DFT results

We ran PBEsol on AlBP2 (R3m) and found that its unit cell volume (hexagonal axes, Z = 3) is 189.7 Å³ and its volume per atom is 15.81 Å³.